CaCu5Ga7 (space group Imm2) by DFT (r2SCAN) -> DOS(EF) 0.27 per eV per atom
Ti6GeBi2 (space group P-62m) by DFT (r2SCAN) -> DOS(EF) 0.58 per eV per atom